First-principles data

Formula	Symmetry	Method	Bulk modulus [GPa]
Y4Pd2Ga5	P2/m	r²SCAN	78
Ba$_{2}$NF	R$\bar{3}$m	r²SCAN	52